{"formula": "LiBiCu2F8", "sg": "I422", "xc": "r²SCAN", "mass density [g/cm^3]": 5.61, "formation energy with respect to competing phases [meV/atom]": 29, "cohesive energy per atom [eV atom⁻¹]": 3.84}
{"formula": "KZn4As3", "sg": "P4/mmm", "xc": "r²SCAN+rVV10", "mass density [g/cm^3]": 5.12, "cohesive energy per atom [eV atom⁻¹]": 2.48}
{"formula": "Cs2NaGaF6", "sg": "C2/m", "xc": "r²SCAN", "mass density [g/cm^3]": 3.71, "formation energy with respect to competing phases [meV/atom]": 94, "cohesive energy per atom [eV atom⁻¹]": 4.03}
{"formula": "AlCrO3(AsO4)", "sg": "P-1", "case": "spin-restricted", "xc": "r²SCAN", "mass density [g/cm^3]": 3.59, "cohesive energy per atom [eV atom⁻¹]": 4.95}
{"formula": "alpha-VO(SO4)", "xc": "r²SCAN", "mass density [g/cm^3]": 3.50, "formation energy with respect to competing phases [meV/atom]": 18, "cohesive energy per atom [eV atom⁻¹]": 5.03, "observed": "density = 3.36 g/cm³ (α, powder, X-ray density)"}
{"formula": "AlP", "sg": "R3m", "xc": "r²SCAN", "mass density [g/cm^3]": 2.34, "formation energy with respect to competing phases [meV/atom]": -584, "cohesive energy per atom [eV atom⁻¹]": 4.23, "observed": "AlP (F-43m): cohesive energy = 4.21 eV per atom (atomisation enthalpy); AlP (cubic, F-43m): density = 2.4 g/cm³ (300 K)"}
{"formula": "LaAl2", "sg": "P6/mmm", "xc": "PBEsol", "mass density [g/cm^3]": 4.55, "D(E_F) [per eV per atom]": 0.56, "observed": "LaAl2 (Fd-3m): density = 4.74 g/cm³ (X-ray density)"}
{"formula": "Sn3S13", "sg": "Cm", "xc": "r²SCAN+rVV10", "mass density [g/cm^3]": 3.28, "formation energy with respect to competing phases [meV/atom]": 32, "cohesive energy per atom [eV atom⁻¹]": 3.41}
{"formula": "β-NbON", "xc": "r²SCAN", "mass density [g/cm^3]": 6.35, "formation energy with respect to competing phases [meV/atom]": -68, "cohesive energy per atom [eV atom⁻¹]": 6.68}
{"formula": "Sn2P2S6", "sg": "R-3", "xc": "rev-vdW-DF2", "mass density [g/cm^3]": 3.29, "observed": "Sn2P2S6 (Pc): density = 3.54 g/cm³ (298 K)"}
{"formula": "Sc2NH", "sg": "R-3m", "xc": "PBE", "mass density [g/cm^3]": 3.70, "formation energy with respect to competing phases [meV/atom]": 64, "cohesive energy per atom [eV atom⁻¹]": 5.09, "D(E_F) [per eV per atom]": 0.63}
{"formula": "K2CdThO4", "sg": "P2/m", "xc": "r²SCAN", "mass density [g/cm^3]": 6.00, "formation energy with respect to competing phases [meV/atom]": 42, "cohesive energy per atom [eV atom⁻¹]": 4.89}
{"formula": "Fe2NBr", "sg": "Pna21", "xc": "r²SCAN+rVV10", "mass density [g/cm^3]": 5.16, "formation energy with respect to competing phases [meV/atom]": 184, "cohesive energy per atom [eV atom⁻¹]": 4.20}
{"formula": "CaCo2Ni3P3", "sg": "Cmcm", "case": "no spin", "xc": "r²SCAN", "mass density [g/cm^3]": 6.17, "cohesive energy per atom [eV atom⁻¹]": 4.69, "D(E_F) [per eV per atom]": 0.36}
{"formula": "Ge3Sb2As4Te", "sg": "R3m", "xc": "vdW-DF3-opt2", "mass density [g/cm^3]": 5.37, "formation energy with respect to competing phases [meV/atom]": 70, "D(E_F) [per eV per atom]": 0.16}
{"formula": "YCo3OsB4", "sg": "Pc", "xc": "r²SCAN", "mass density [g/cm^3]": 8.56, "formation energy with respect to competing phases [meV/atom]": -10, "cohesive energy per atom [eV atom⁻¹]": 6.13, "D(E_F) [per eV per atom]": 0.25}
{"formula": "Zr3O4S2", "sg": "I4/mmm", "xc": "PBE", "mass density [g/cm^3]": 5.71, "formation energy with respect to competing phases [meV/atom]": 44, "cohesive energy per atom [eV atom⁻¹]": 6.90}
{"formula": "ZrCl4", "sg": "Fdd2", "xc": "r²SCAN+rVV10", "mass density [g/cm^3]": 3.02, "formation energy with respect to competing phases [meV/atom]": 31, "cohesive energy per atom [eV atom⁻¹]": 4.38, "observed": "ZrCl4 (P2/c): density = 2.8 g/cm³ (298 K), cohesive energy = 4.28 eV per atom (heats of formation)"}
{"formula": "LiAgCl2", "sg": "P4/mmm", "xc": "r²SCAN", "mass density [g/cm^3]": 3.87, "formation energy with respect to competing phases [meV/atom]": 37, "cohesive energy per atom [eV atom⁻¹]": 3.08}
{"formula": "Th3As4", "sg": "I-43d", "xc": "r²SCAN", "mass density [g/cm^3]": 9.37, "formation energy with respect to competing phases [meV/atom]": -115, "cohesive energy per atom [eV atom⁻¹]": 5.74}
{"formula": "Tl2Sn2S3", "sg": "C2/c", "xc": "r²SCAN+rVV10", "mass density [g/cm^3]": 6.46, "formation energy with respect to competing phases [meV/atom]": 6, "cohesive energy per atom [eV atom⁻¹]": 3.46, "observed": "Tl2Sn2S3 (monoclinic): density = 6.55 g/cm³ (X-ray)"}
{"formula": "GdAgCuI5", "sg": "C2", "xc": "r²SCAN", "mass density [g/cm^3]": 5.30, "formation energy with respect to competing phases [meV/atom]": 39, "cohesive energy per atom [eV atom⁻¹]": 3.03}
{"formula": "NaInTe2", "sg": "I4/mcm", "xc": "PBE", "mass density [g/cm^3]": 5.06, "cohesive energy per atom [eV atom⁻¹]": 2.64}
{"formula": "La2CrOI6", "sg": "P21/m", "xc": "r²SCAN+U", "mass density [g/cm^3]": 3.72, "formation energy with respect to competing phases [meV/atom]": 101}